First-principles data

At the r2SCAN meta-GGA level, hexagonal Al5Ba4(0001) (P63/mmc, no. 194) (top layer Ba, then Al) shows an E_surf of 0.39 J/m2.
At the r²SCAN+rVV10 level, tetragonal NdCsTe4(001) (P4/nbm, no. 125) shows an E_surf of 0.34 J/m2.
At the r²SCAN+rVV10 level, orthorhombic GaHg3CuTe5(150) (C2221, no. 20) (remark: perhaps lowered by a distortion) shows an E_surf of 0.33 J/m2.
At the r2SCAN meta-GGA level, the (102) surface of orthorhombic Ca2Pb (dicalcium plumbide) (Pnma, no. 62) shows an E_surf of 0.72 J/m2.